Calculated properties

compound, symmetry, theory, remark, barrier to splitting gaseous CO2 in r2SCAN [eV], transition-state energy for splitting CO2 in r2SCAN [eV], energy of CO2's fragments side by side in r2SCAN [eV]
YBi2Cu3O4Cl(001) surface, P4mm, r2SCAN, "on the second side of (001), next to Cu", 1.48, 1.48, 1.21